Simulation summary

With r2SCAN, we obtain for SrAu2Ga5 (#71) an absorption of a small sphere in water (400 to 700 nm) of 12 μm²/μm³ and an absorption of a small sphere in water (700 to 1350 nm) of 3.5 μm²/μm³.
Calculations on Zr3NiRu2Ga3 (#189) with r2SCAN yield an absorption of a small sphere in water (400 to 700 nm) of 11 μm²/μm³ and an absorption of a small sphere in water (700 to 1350 nm) of 4.1 μm²/μm³.
With r2SCAN, we obtain for Sc3Pd (#71) an absorption of a small sphere in water (400 to 700 nm) of 24 μm²/μm³ and an absorption of a small sphere in water (700 to 1350 nm) of 6.7 μm²/μm³.
Calculations on AcScPd2Ga2 (#164) with r2SCAN yield an absorption of a small sphere in water (400 to 700 nm) of 22 μm²/μm³ and an absorption of a small sphere in water (700 to 1350 nm) of 6.0 μm²/μm³.